Simulation summary

Ba2LaBiO6 (No. 12), (001) face, outermost layer half a layer of La, subsurface O, from the bulk band edges; HSE; surface ionization potential: 4.1 eV